Simulation summary

SrBF$_{5}$ (space group Pmn2$_{1}$, no. 31) / WC / conventional cell volume 163.8 Å³ / number of atoms in the cell 14 / volume per atom 11.70 Å³
CdCs$_{2}$Se$_{2}$O$_{6}$ (space group R-3m, no. 166) / GGA-PBE / conventional cell volume (hexagonal axes, 33 atoms) 653.0 Å³
Ni$_{2}$La$_{4}$CaN$_{3}$ (space group Amm2, no. 38) / r²SCAN / conventional cell volume 395.0 Å³ / number of atoms in the cell 20
Ta$_{2}$CrMnN$_{2}$ (space group P4mm, no. 99) / r²SCAN / conventional cell volume (Z = 1) 69.18 Å³ / volume per atom 11.53 Å³
BaCu2P2Sr (space group P-3m1, #164) / HSE / conventional cell volume 133.2 Å³ / number of atoms in the cell 6
Ni$_{7}$Co (space group Fm-3m, no. 225) / HSE12 (remark: doubtful) / conventional cell volume 364.5 Å³ / number of atoms in the cell 32 / volume per atom 11.39 Å³
MAB phase Mn2AlB2 (space group Cmmm) / r²SCAN / conventional cell volume 95.90 Å³ / number of atoms in the cell 10 / volume per atom 9.590 Å³
HfGaN (space group P3m1, no. 156) / r²SCAN / conventional cell volume (6 atoms) 86.10 Å³
B-Ta$_{2}$O$_{5}$ / HSE / conventional cell volume (Z = 4) 336.5 Å³
Pt$_{3}$Nb (space group I4/mmm, no. 139) / HSE / conventional cell volume 123.7 Å³ / number of atoms in the cell 8
Cd2Au3Si (space group R-3m) / DFT-LDA / conventional cell volume (hexagonal axes, 18 atoms) 316.8 Å³
GeSi$_{3}$ (space group R-3m, no. 166) / MACE-MPA-0 (machine-learned potential) / conventional cell volume (hexagonal axes, 24 atoms) 505.2 Å³
UCsF$_{6}$ (space group R-3, no. 148) / r²SCAN+rVV10 / conventional cell volume (hexagonal axes, Z = 3) 435.8 Å³ / volume per atom 18.16 Å³
BiLu$_{2}$SbO$_{6}$ (space group R3, no. 146) / GGA-PBEsol / conventional cell volume (hexagonal axes, Z = 3) 459.9 Å³
Zn$_{4}$Se$_{3}$Te (space group Cm, no. 8) / GGA-PBEsol / conventional cell volume 380.8 Å³ / number of atoms in the cell 16
B2 TiRu (space group Pm-3m) / OFR2 / conventional cell volume 28.48 Å³ / number of formula units Z 1
Pb$_{3}$LuLa$_{4}$Ge (space group C2/m, no. 12) / r²SCAN / conventional cell volume (Z = 4) 1157 Å³
WSi$_{4}$C$_{5}$ (space group R3m, no. 160) / GFN1-xTB (tight binding) / conventional cell volume (hexagonal axes, Z = 3) 352.8 Å³
PtRuMoNb (space group Pmmm, no. 47) / OFR2 / conventional cell volume 60.60 Å³ / number of atoms in the cell 4
ScCdLiF$_{6}$ (space group P-31c, no. 163) / r²SCAN / conventional cell volume (Z = 2) 226.1 Å³
SnCd$_{4}$SiO$_{8}$ (space group P2/m, no. 10) / SevenNet-0 (machine-learned potential) / conventional cell volume 172.7 Å³ / number of atoms in the cell 14
Sr$_{3}$PbF$_{8}$ (space group C2/m, no. 12) / PET-MAD-S 1.6 (machine-learned potential) / conventional cell volume 395.9 Å³ / number of atoms in the cell 24
SiO$_{2}$ (space group I-4, no. 82) / MACE-MPA-0 (machine-learned potential) (remark: doubtful) / conventional cell volume (24 atoms) 397.3 Å³
SnCu$_{4}$N$_{4}$ (space group P-43m, no. 215) / GGA-PBEsol / conventional cell volume 106.7 Å³ / number of atoms in the cell 9